rock-salt SnS [Fm-3m] / r²SCAN + SOC (remark: The undoped crystal's own electrons and holes change the coefficient by 10 μV/K or more up to 10¹⁹ per cm³ at 300 K, up to 10²⁰ at 600 K and up to 10²⁰ at 900 K, and the second set's often at heavier doping and lower temperature too. Those values, of which some even have their sign reversed, hang on the gap, and on giving electrons and holes the same relaxation time. r2SCAN usually makes a gap too narrow. HSE06 gives these bands a gap of 0.15 eV) / undoped Seebeck coefficient with scattering by density of states (300 K) -27 μV/K / undoped Seebeck coefficient with scattering by density of states (600 K) 1 μV/K / undoped Seebeck coefficient with scattering by density of states (900 K) 12 μV/K
R3c BiAlO3(11-20) on F-43m AlSb(110) / r²SCAN+rVV10 / shortest distance across 1.76 Å
HgSeTe4Zn4 [R3m], (11-20)-oriented surface, 6.4 Å film / GGA-PBEsol / surface electron affinity 3.74 eV
HfPt2S2Se4 [C2/m] / HSE06+D3 / calculated band gap 1.38 eV